DFT results

PdMgF₆ (R3̄, No. 148), (101̄1) surface plane, outermost layer a half layer of Mg, subsurface F, from the bulk band edges by r²SCAN → surface electron affinity 7.64 eV
CO2 (P42/mnm), at 6 GPa by PBE0 → calculated smallest valence-to-conduction band gap at the same k-point 10.06 eV
Au₂ScSr (P4/mmm, No. 123) by r²SCAN → ρλ product along the least favorable axis 15.0 ×10⁻¹⁶ Ω m²
perovskite-type Rh₃YB, (110) surface plane, outermost layer YRhB, subsurface 2 Rh by r²SCAN → WF 3.33 eV
Ba₄Sb₂O (I4mm, No. 107) by r²SCAN+rVV10 and r²SCAN (remark: signs depend on the cell's orientation) → piezoelectric constant d15 7.8 pC/N, piezoelectric constant d31 -4.9 pC/N, piezoelectric constant d33 17.0 pC/N
CuBGe4N4 (P-43m) by PET-MAD-S 1.6+D3(BJ) (machine-learned potential) (remark: without LO-TO splitting) → highest Γ-point phonon frequency 1149 cm^-1
AgPt₄La₂Ge₃ (P4̄m2, No. 115) by r²SCAN → V/N 19.9 Å³ per atom
GaLaSrO₄ (Cmcm, No. 63) by r²SCAN → electron DOS effective mass 0.65 m₀, effective DOS N_c (T = 300 K) 1.3e+19 cm⁻³, energy difference between the first and second conduction bands 1.05 eV, effective mass (holes) 2.4 m₀, density-of-states mass m_d* for holes 8.3 m₀, effective density of states in the valence band at 300 K 6e+20 cm⁻³
Bi₂TmO₄Br (P4/mmm, No. 123), n-type carriers by r²SCAN+SOC → S (600 K, doping 1e+18 cm⁻³) -430 μV K⁻¹, S (600 K, doping 1e+19 cm⁻³) -238 μV K⁻¹, S (600 K, doping 1e+20 cm⁻³) -85 μV K⁻¹
RhHoSr₃O₆ (R3̄c, No. 167) by r²SCAN → highest polar longitudinal optical phonon frequency 602 cm^-1
MnTlNaCl₅ (C2/c, No. 15) by r²SCAN+U+rVV10 → Mn-projected spin moment magnitude from a calculation with spin-orbit coupling 3.72 μ_B, net spin moment with SOC 4.00 μB per formula unit
MgAs₂ (I4₁22, No. 98), Te_As defect, in the growth limit that most favours this defect by r²SCAN with HSE06 band edges → defect formation energy at mid-gap 0.99 eV